Computed values

formula & symmetry & functional & result \\
\hline
trigonal MgCeTeO6 & P-31c & DFT (r2SCAN) & minimum tellurium–oxygen bond distance d_min 1.93 Å; minimum magnesium–oxygen bond distance d_min 2.07 Å; minimum cerium–oxygen bond distance d_min 2.28 Å \\
triclinic C16H11N3O2 & P-1 & r²SCAN+rVV10 & minimum carbon–hydrogen bond distance d_min 1.08 Å; minimum carbon–oxygen bond distance d_min 1.21 Å; nearest-neighbour N–N distance 1.26 Å; nearest-neighbour C–C distance 1.33 Å; minimum carbon–nitrogen bond distance d_min 1.40 Å \\